crystal	symmetry	system	measured	method	remark	result
YNi2Si2	I4/mmm	-	-	r2SCAN meta-GGA	-	energy above the hull (EAH) 0.0 meV/atom; crystal binding energy relative to isolated atoms 5.43 eV/atom; electronic DOS g(EF) 0.58 per eV per atom; Sommerfeld parameter γ from the bare DOS at EF 6.85 mJ/(mol K²); density 5.89 g cm⁻³
Sc2GeTe4	C2/m	-	-	r2SCAN+rVV10	-	vibrational entropy S_vib at T = 50 K 47.6 J/(mol K); vibrational entropy S_vib at T = 100 K 123.9 J/(mol K); vibrational entropy S_vib at T = 200 K 228.2 J/(mol K); vibrational entropy S_vib at T = 298 K 294.7 J/(mol K); vibrational entropy S_vib at T = 600 K 414.4 J/(mol K); vibrational entropy S_vib at T = 1000 K 503.3 J/(mol K)
SnPd2Ba	R-3m	-	-	PBEsol+DMFT	-	Sommerfeld constant 5.744 mJ/(mol K²)
KCr(C2O4)2·2H2O	C2/m	-	-	r2SCAN+U	-	vibrational entropy S_vib at T = 50 K 36 J/(mol K); vibrational entropy S_vib at T = 100 K 100 J/(mol K); vibrational entropy S_vib at T = 200 K 214 J/(mol K); vibrational entropy S_vib at T = 298 K 310 J/(mol K); vibrational entropy S_vib at T = 600 K 536 J/(mol K); vibrational entropy S_vib at T = 1000 K 740 J/(mol K)
GaPt2Sc2	Immm	-	-	r2SCAN meta-GGA	-	energy above the hull (EAH) 72 meV/atom; crystal binding energy relative to isolated atoms 5.60 eV/atom; electronic DOS g(EF) 0.51 per eV per atom; Sommerfeld parameter γ from the bare DOS at EF 6.05 mJ/(mol K²); density 10.06 g cm⁻³; ΔEf with SOC -1.136 eV/atom
cesium magnesium iodide (CsMgI3)	P63/mmc	-	-	r2SCAN+rVV10, harmonic, at constant volume	-	harmonic phonon specific heat Cph at 298 K using the r2SCAN functional 122.0 J/(mol K)
AlIrNbLi	P4/nmm	-	-	PBEsol+DMFT	-	Sommerfeld constant 4.228 mJ/(mol K²)
silver nitrate (AgNO3)	R3c	-	AgNO3 (Pbca): heat capacity 93.05 J/(mol K) (298 K)	r2SCAN meta-GGA	-	heat capacity Cv at 50 K 34.0 J/(mol K); heat capacity Cv at 100 K 57.0 J/(mol K); heat capacity Cv at 200 K 73.0 J/(mol K); heat capacity Cv at 298 K 84.0 J/(mol K); heat capacity Cv at 600 K 106.0 J/(mol K); heat capacity Cv at 1000 K 116.5 J/(mol K)
Ga5Zn36Ni8	P-43m	-	density 7.6 g/cm³ (cubic, X-ray diffraction)	r2SCAN meta-GGA	-	energy above the hull (EAH) 17 meV/atom; crystal binding energy relative to isolated atoms 2.29 eV/atom; electronic DOS g(EF) 0.11 per eV per atom; Sommerfeld parameter γ from the bare DOS at EF 12.7 mJ/(mol K²); density 7.93 g cm⁻³
δ-Ni2Al3	P-3m1	shear strain of +4.5% between the [1-100] and [11-20] directions	-	PBEsol+DMFT	-	Sommerfeld constant 3.425 mJ/(mol K²)
scandium vanadate (ScVO4)	P2/c	-	-	r2SCAN meta-GGA	-	heat capacity Cv at 50 K 10.2 J/(mol K); heat capacity Cv at 100 K 37.8 J/(mol K); heat capacity Cv at 200 K 83.4 J/(mol K); heat capacity Cv at 298 K 108.6 J/(mol K); heat capacity Cv at 600 K 136.2 J/(mol K); heat capacity Cv at 1000 K 144.6 J/(mol K)
CrVN	P-31m	-	-	PBEsol+DMFT	-	Sommerfeld constant 10.935 mJ/(mol K²)
Fe7ZrHf	Cm	-	-	PBEsol+DMFT	-	Sommerfeld constant 132.48 mJ/(mol K²)
TiTa2Be9	R-3m	-	-	r2SCAN meta-GGA	-	energy above the hull (EAH) 14 meV/atom; crystal binding energy relative to isolated atoms 4.81 eV/atom; electronic DOS g(EF) 0.32 per eV per atom; Sommerfeld parameter γ from the bare DOS at EF 9.1 mJ/(mol K²); density 6.51 g cm⁻³; ΔEf with SOC -0.243 eV/atom
Y2ScZnO	P4/mmm	-	-	r2SCAN meta-GGA	-	energy above the hull (EAH) 56 meV/atom; crystal binding energy relative to isolated atoms 4.74 eV/atom; electronic DOS g(EF) 0.44 per eV per atom; Sommerfeld parameter γ from the bare DOS at EF 5.20 mJ/(mol K²); density 5.20 g cm⁻³
antiperovskite InTi3N	-	-	-	GGA-PBEsol	doubtful: differences from other cells or methods may come from unequal k-meshes, smearings or other settings	average linear thermal expansion coefficient at 300 K 8.041 ppm/°C; mode-averaged Grüneisen parameter at T = 300 K 1.635; heat capacity at constant pressure (300 K) 107.45 J/(mol K); entropy (298.15 K) 125.55 J/(mol K)
ZnMgSe2	P-4m2	-	-	r2SCAN, harmonic, at constant volume	-	harmonic phonon specific heat Cph at 298 K using the r2SCAN functional 93.2 J/(mol K)
NaSbO2	C2/c	-	-	r2SCAN meta-GGA	-	vibrational entropy S_vib at T = 50 K 15.6 J/(mol K); vibrational entropy S_vib at T = 100 K 40.4 J/(mol K); vibrational entropy S_vib at T = 200 K 81.2 J/(mol K); vibrational entropy S_vib at T = 298 K 112.4 J/(mol K); vibrational entropy S_vib at T = 600 K 175.2 J/(mol K); vibrational entropy S_vib at T = 1000 K 224.8 J/(mol K)
PbReO3F3	R3	-	-	a learned potential, harmonic, at constant volume, on a structure that the potential relaxed and DFT didn't	-	harmonic heat capacity at 298 K by a learned potential 157.6 J/(mol K)
MnCuBaS3	Cmcm	-	-	r2SCAN meta-GGA	-	energy above the hull (EAH) 48 meV/atom; crystal binding energy relative to isolated atoms 4.26 eV/atom; electronic DOS g(EF) 0.46 per eV per atom; Sommerfeld parameter γ from the bare DOS at EF 6.48 mJ/(mol K²); density 4.73 g cm⁻³
Ir2CaSiAs	P4/nmm	-	-	r2SCAN meta-GGA	-	energy above the hull (EAH) 92 meV/atom; crystal binding energy relative to isolated atoms 5.59 eV/atom; electronic DOS g(EF) 0.46 per eV per atom; Sommerfeld parameter γ from the bare DOS at EF 5.40 mJ/(mol K²); density 10.08 g cm⁻³; ΔEf with SOC -0.804 eV/atom
Co3Mo4Si5	Amm2	-	-	r2SCAN, quasi-harmonic to first order, at constant pressure, with the electrons' part, if any	-	CP (r²SCAN, T = 300 K) 268 J/(mol K)
Pt2Pd3Sb	Cmmm	-	-	r2SCAN meta-GGA	-	energy above the hull (EAH) 28 meV/atom; crystal binding energy relative to isolated atoms 4.62 eV/atom; electronic DOS g(EF) 0.63 per eV per atom; Sommerfeld parameter γ from the bare DOS at EF 8.88 mJ/(mol K²); density 14.54 g cm⁻³; ΔEf with SOC -0.241 eV/atom
LiNiBa2	R3m	-	-	PBEsol+DMFT	-	Sommerfeld constant 17.964 mJ/(mol K²)